| Formula | Space group | Theory | Result |
|---|---|---|---|
| In3AlP3As | #6 | PET-OMat-S (machine-learned potential) | volume of the unit cell 205.0 Å³; number of atoms in the cell 8 |
| SnSiTe | P4/nmm | rVV10 | volume of the conventional unit cell 159.7 Å³; number of atoms in the cell 6 |
| CoPtCu5 | #160 | DFT (PBEsol) | cell volume V (hexagonal axes) 251.0 Å³; number of atoms in the cell 21 |
| Co5FeO12 | C2/m | r2SCAN+U+rVV10 | unit cell volume 356.4 Å³; number of formula units Z 2 |
| ScHfPt4Al2 | #187 | r2SCAN meta-GGA | unit cell volume 135.7 Å³; number of formula units Z 1; volume per atom 16.96 Å³ |
| TaTiN2 | #189 | rMS-RPBEl | unit cell volume (Z = 3) 123.8 Å³ |
| HgCd5Se3Te3 | #6 | DFT (PBEsol) | volume of the conventional unit cell 372.2 Å³; number of atoms in the cell 12; volume per atom 31.02 Å³ |
| Cu15Au4Ga | P4/mmm | r2SCAN meta-GGA | unit cell volume 256.4 Å³; number of formula units Z 1 |